Computed values

With r2SCAN+rVV10, we obtain for antifluorite potassium telluride an electron DOS effective mass of 0.31 m₀, an effective density of states in the conduction band at 300 K of 4.4e+18 cm⁻³, an E_CB2 − E_CB1 of 2.75 eV, a m_h of 16 m₀, a valence band DOS mass of 47 m₀ and an effective DOS N_v (T = 300 K) of 8.1e+21 cm⁻³.

With MACE-MPA-0 (machine-learned potential), we obtain for the Ni-Cu-Al compound NiCuAl2 [I-4m2, No. 119] a frequency of the lowest Γ-point optical mode (negative values denote imaginary frequencies) of 154.3 1/cm.

Calculations on the point defect F_S in Ag2Ga2Se3S [C2, No. 5] with r2SCAN with HSE06 band edges yield a transition level ε(+1/−1) measured from the VBM of 1.25 eV and a transition level ε(+1/−1) measured down from the CBM of 0.40 eV.

Calculations on Na2HoMoO4(PO4) [Ibca, No. 73] with r²SCAN (remark: 4f levels left out) yield a pressure coefficient of the band gap dE_g/dP of 8.1 meV/GPa, a calculated bandgap volume deformation potential α_V of -0.53 eV, a calculated volume deformation potential of the minimum direct band gap of -0.53 eV and a K of 65.0 GPa.